Computed values

non-crystalline 36.5In2O3-22.2Ga2O3-31.7ZnO-9.5ZrO2 (mol%) | r²SCAN+rVV10 (remark: a learned potential made the glass; this method failed its lab check; its conductivities tend to be low) | Allen-Feldman thermal conductivity at 300 K: 0.797 W/(m K) | thermal diffusivity at 300 K: 0.314 mm²/s
non-crystalline Ga30In10Te60 | r²SCAN+rVV10 (remark: a learned potential made the glass; this method failed its lab check; its conductivities tend to be low) | Allen-Feldman thermal conductivity at 300 K: 0.150 W/(m K) | thermal diffusivity at 300 K: 0.124 mm²/s